Compound & Space group & Case & Method & Remark & Result \\
\hline
tetragonal Ta$_{4}$NbW$_{5}$ & P4/mmm & - & r2SCAN & - & formation enthalpy -0.1 eV/atom \\
Pd6Au2Sb & C2/m & 121Sb Mössbauer spectrum & r2SCAN & - & isomer shift (IS) at the Sb site relative to InSb 0.23 mm/s; Sb quadrupole coupling constant 4.21 mm/s; EFG tensor eigenvalue V$_{zz}$ for Sb -9.60 ×10²¹ V/m²; Sb-site field-gradient asymmetry parameter 0.79 \\
monoclinic BaSr$_{4}$O$_{5}$ & C2/m & - & r2SCAN & - & total (electronic + ionic) dielectric constant 21 \\
BaSrMgZnN & Pmmm & 3 + 3 superlattice & HSE06 & - & cell volume per atom 26 Å3/atom \\
rhombohedral CuAu$_{2}$GeP$_{2}$ & R$\bar{3}$m & - & r2SCAN+rVV10 & - & cell volume per atom 20 Å3/atom \\
monoclinic Ba$_{3}$Al$_{2}$P$_{4}$ & C2/c & hole transport & HSE06 + SOC & - & max. power factor/τ (T = 300 K) 7.0 ×10¹⁰ W/(m K² s); max. power factor/τ (T = 600 K) 18 ×10¹⁰ W/(m K² s); max. power factor/τ (T = 900 K) 27 ×10¹⁰ W/(m K² s) \\
Na$_{2}$PtO$_{2}$(001) covered by HoAs(100) & - & - & r2SCAN+rVV10 with HSE06 band edges & this method failed a lab check: a barrier's change between two metals on one substrate; 4f levels left out & n-type barrier height 1.58 eV; p-type barrier height 1.60 eV \\
orthorhombic VRuPdSi$_{3}$ & Pmm2 & constrained to the VRuCoSi$_{3}$ lattice & r2SCAN & - & average nearest-neighbor distance 2.371 Å; ⟨d⟩ from the Pd site to its 8 NNs 2.409 Å \\
amorphous Al$_{0.56}$Zr$_{0.39}$Hf$_{0.05}$O$_{1.72}$ & - & - & r2SCAN+rVV10 & a learned potential made the glass & Cahill minimum lattice thermal conductivity at 300 K 1.2 W/mK; high-temperature amorphous limit of thermal conductivity (Cahill–Pohl) 1.5 W/mK; longitudinal wave velocity 6.48 km/s; shear-wave velocity V$_{S}$ 3.50 km/s \\
monoclinic C$_{12}$H$_{8}$BrFO & Cc & - & r2SCAN+rVV10 & - & second-order elastic constant C$_{46}$ 0.5 GPa \\
monoclinic Zn$_{3}$In$_{2}$F$_{8}$ & C2/m & - & r2SCAN+rVV10 & - & net spin moment 0.0 Bohr magnetons per atom \\
Ag2Zn2SiO5 & C2 & - & r2SCAN & - & ρ 6.04 g/cc; ΔE vs. competing phases 64 meV per atom; crystal binding energy relative to isolated atoms 4.32 eV/atom \\
tetragonal ScNi$_{2}$Cu & P4/mmm & - & r2SCAN & - & reflectance (λ = 450 nm) 57 %; reflectance (λ = 550 nm) 64 %; reflectance (λ = 633 nm) 64 %; reflectance (λ = 650 nm) 64 % \\
C15 TaV2 & Fd-3m & (100) surface, ending in Ta over 2 V & r2SCAN & - & E$_{vac}$ − E$_{F}$ 4.0 eV \\
AgAuTe2S2 & P2/c & - & r2SCAN+rVV10 & - & Ag 4d contribution to N(E$_{F}$) in states per eV per Ag atom 0.017; Au 5d contribution to N(E$_{F}$) in states per eV per Au atom 0.019; Te 5s contribution to N(E$_{F}$) in states per eV per Te atom 0.001; Te 5p contribution to N(E$_{F}$) in states per eV per Te atom 0.048; S 3p contribution to N(E$_{F}$) in states per eV per S atom 0.035 \\
monoclinic Eu$_{2}$Ni$_{2}$Al$_{3}$ & C2/m & - & r2SCAN & - & calculated bandgap energy 0.0 eV \\